First-principles data

Ru2LaSrGe2 (P4mm) by r2SCAN meta-GGA → temperature coefficient of resistivity at room temperature 0.35 % per K, electrical resistivity at 77 K 14 μΩ cm, electrical resistivity ρ at room temperature of a 8 nm wire oriented along the most favourable of the three axes 78 μΩ cm, current-weighted MFP at room temperature 3.3 nm, transport relaxation time τtr (Drude model, 300 K) 9.7 fs, carrier thermal conductivity at room temperature according to the Wiedemann–Franz law 9.4 W m-1 K-1